DFT results

| Compound | Symmetry | Theory | Remark | Result |
|---|---|---|---|---|
| Cs₂ScInF₆ | No. 225 | PET-MAD-S 1.6 (machine-learned potential) | - | unit-cell volume (Z = 4) 811.2 Å³ |
| LaYGa₂O₆ | No. 155 | PBE | - | unit cell volume (hexagonal axes, Z = 3) 354.0 Å³ |
| Pt3Ag | Cmmm | BEEF-vdW | - | volume of the unit cell 130.8 Å³; number of atoms in the cell 8; volume per atom 16.35 Å³ |
| Dy4Cd | I4/mmm | r2SCAN | - | cell volume 292.9 Å³; number of formula units Z 2 |
| Hg₅Te₄S | No. 82 | r2SCAN+rVV10 | - | cell volume V (20 atoms) 653.6 Å³ |
| Ca₃Pd₂Au₂ | No. 12 | r2SCAN | - | unit-cell volume (14 atoms) 311.1 Å³ |
| ZnLa₂O₄ | No. 139 | PBEsol | - | cell volume (Z = 2) 190.0 Å³ |
| ZnCoO₂ | No. 47 | rigid-ion Morse (force field) | doubtful | cell volume V (Z = 1) 37.17 Å³ |
| Sr₂Pd₂Cu₁₅ | No. 166 | r2SCAN | - | volume of the conventional unit cell (hexagonal axes) 817.9 Å³; number of atoms in the cell 57 |
| Rb4AuICl2 | P2/m | r2SCAN+rVV10 | - | volume of the conventional unit cell (Z = 1) 316.8 Å³ |
| Rb₂CaSe₂ | No. 72 | r2SCAN+rVV10 | - | cell volume 754.0 Å³; number of formula units Z 4 |
| NiAlGe | No. 216 | PET-OMAD-S (machine-learned potential) | - | unit cell volume 173.6 Å³; number of formula units Z 4 |
| Tl₈S₂TeSe | No. 2 | HSE06 | doubtful: it relaxed to a cell whose proportions differ from the given one's by over 8% | volume of the conventional unit cell 421.6 Å³; number of atoms in the cell 12 |
| zinc-blende indium antimonide | - | r2SCAN | - | unit-cell volume 281.8 Å³; number of atoms in the cell 8 |
| Li₄Ba₃As₄ | No. 71 | r2SCAN | - | unit cell volume (22 atoms) 535.7 Å³ |
| TlAuO₂ | No. 63 | r2SCAN | - | cell volume V (16 atoms) 305.8 Å³ |
| RbK₂YI₆ | No. 148 | rMS-RPBEl | - | conventional cell volume (hexagonal axes, 30 atoms) 1688 Å³; volume per atom 56.28 Å³ |
| CaAg₂ | No. 12 | SevenNet-l3i5 (machine-learned potential) | - | volume of the conventional unit cell (12 atoms) 286.5 Å³ |
| Mn₂FeSn | No. 123 | r2SCAN | doubtful | conventional cell volume (Z = 1) 62.44 Å³; volume per atom 15.61 Å³ |
| LaNi₂Al₅ | No. 71 | r2SCAN | - | unit cell volume 272.0 Å³; number of atoms in the cell 16 |
| LaCoSi | No. 129 | PBEsol | - | unit-cell volume 114.5 Å³; number of formula units Z 2 |
| La₂LuNi₂ | No. 65 | r2SCAN+rVV10 | - | unit cell volume (Z = 2) 237.5 Å³ |
| Y₄Co₃Ga₁₆ | No. 123 | r2SCAN | - | cell volume V 393.8 Å³; number of formula units Z 1 |
| TiAl3-type InPd₃ | No. 139 | PBEsol | - | unit cell volume (8 atoms) 125.2 Å³; volume per atom 15.64 Å³ |
| ZrGeO4 | P-4m2 | rigid-ion Morse (force field) | - | unit-cell volume 65.35 Å³; number of atoms in the cell 6 |
| PdTi4N3 | P63/mmc | r2SCAN | - | unit cell volume (16 atoms) 177.4 Å³ |
| KYS2 | R-3m | r2SCAN | - | unit cell volume (hexagonal axes, Z = 3) 310.7 Å³ |
| CdO (cadmium oxide) | No. 225 | PBEsol+U | - | volume of the unit cell (8 atoms) 104.0 Å³ |
| CsNb2ReSe6 | P-6 | r2SCAN+rVV10 | - | cell volume 275.9 Å³; number of formula units Z 1 |
| K₃As₄OBr₂Cl₄F₇ | No. 1 | HSEsol | - | cell volume (Z = 1) 523.1 Å³; volume per atom 24.91 Å³ |
| Zr₄Te₃Se₅ | No. 6 | PBEsol | - | conventional cell volume 317.8 Å³; number of formula units Z 1 |
| VCu₂ | No. 63 | MACE-MPA-0 (machine-learned potential) | - | cell volume V 150.0 Å³; number of formula units Z 4 |